ordered Rb$_{0.75}$Li$_{0.25}$I (Pm$\bar{3}$m, #221) | PET-OMAD-S (machine-learned potential) (remark: doubtful: the cell and its end members may not have kept one structure) | ΔE$_{mix}$ vs. Fm$\bar{3}$m RbI and Fm$\bar{3}$m LiI: 90.64 meV atom⁻¹
RbLiI2 (P4/mmm) | rev-vdW-DF2 (remark: doubtful: the cell and its end members may not have kept one structure) | ΔE$_{mix}$ vs. Fm$\bar{3}$m RbI and Fm$\bar{3}$m LiI: 151.6 meV atom⁻¹